Simulation summary

tetragonal Ca4Bi2N in I4/mmm
functional: r2SCAN+rVV10
density of states at the Fermi level: 0.41 per eV per atom

tetragonal Sc3ZrCu4 in P4/mmm
functional: r²SCAN
density of states at the Fermi level: 0.63 per eV per atom

monoclinic Ca3PtZn3 in C2/m
functional: r²SCAN
density of states at the Fermi level: 0.54 per eV per atom

half-Heusler yttrium platinum bismuth
functional: r2SCAN+rVV10
density of states at the Fermi level: 0.010 per eV per atom

HfPd8Zn2 in C2/m
functional: r²SCAN
density of states at the Fermi level: 0.50 per eV per atom

orthorhombic La6Au5Ge in Immm
functional: r²SCAN
density of states at the Fermi level: 0.73 per eV per atom

hexagonal CaPdAl in P-62m
functional: r²SCAN
density of states at the Fermi level: 0.48 per eV per atom

tetragonal Ta2NiRh in P4mm
functional: r²SCAN
density of states at the Fermi level: 0.47 per eV per atom

AgCuO2 in C2/m
functional: r²SCAN
density of states at the Fermi level: 0.15 per eV per atom

tetragonal La5AuAl19 in I4mm
functional: r²SCAN
density of states at the Fermi level: 0.51 per eV per atom

monoclinic MgAu3Zn in P2_1/m
functional: r²SCAN
density of states at the Fermi level: 0.23 per eV per atom

tetragonal Pd15ZnBi4 in P4/mmm
functional: r²SCAN
density of states at the Fermi level: 0.44 per eV per atom

Sc6BTe5 in C2/m
functional: r²SCAN
density of states at the Fermi level: 0.23 per eV per atom

tetragonal SrZrPd6 in P4/mmm
functional: r²SCAN
density of states at the Fermi level: 0.28 per eV per atom

monoclinic Au5Zn7 in C2/m
functional: r²SCAN
density of states at the Fermi level: 0.25 per eV per atom

tetragonal Ca4YIn5 in P4/mmm
functional: r²SCAN
density of states at the Fermi level: 0.43 per eV per atom

tetragonal Ti5WGa4 in P4/mmm
functional: r²SCAN
density of states at the Fermi level: 0.38 per eV per atom

Ti12Ga3Al in P4/mmm
functional: r²SCAN
density of states at the Fermi level: 0.87 per eV per atom

orthorhombic CoRhP in Pnma
functional: r²SCAN
density of states at the Fermi level: 0.55 per eV per atom

ErH3 in P-3c1
functional: r²SCAN
density of states at the Fermi level: 0.006 per eV per atom

hexagonal Sc3Ru2PdSn3 in P-62m
functional: r²SCAN
density of states at the Fermi level: 0.73 per eV per atom

rhombohedral Ni3Ge2 in R-3m
functional: r²SCAN
density of states at the Fermi level: 0.60 per eV per atom

Eu2TiF8 in C2/m
functional: r²SCAN
density of states at the Fermi level: 0.90 per eV per atom

monoclinic Ca2IrSn2 in C2/m
functional: r²SCAN
density of states at the Fermi level: 0.53 per eV per atom

hexagonal Th7Te12 in P-6
functional: r2SCAN+rVV10
density of states at the Fermi level: 0.28 per eV per atom

tetragonal ZrRu3Ga2 in P4/mmm
functional: r²SCAN
density of states at the Fermi level: 0.55 per eV per atom

monoclinic Hf2PtCu in P2_1/m
functional: r²SCAN
density of states at the Fermi level: 0.57 per eV per atom

orthorhombic CaPdSn in Pnma
functional: r²SCAN
density of states at the Fermi level: 0.37 per eV per atom

Au8Zn5Ga in I-4
functional: r²SCAN
density of states at the Fermi level: 0.29 per eV per atom

orthorhombic CaFe2AsN in Cmcm
functional: r²SCAN
density of states at the Fermi level: 0.064 per eV per atom

tetragonal Y2MnPt9 in P4/mmm
functional: r²SCAN
density of states at the Fermi level: 0.78 per eV per atom

tetragonal ScTi2Ni2 in P4/mbm
functional: r²SCAN
density of states at the Fermi level: 0.85 per eV per atom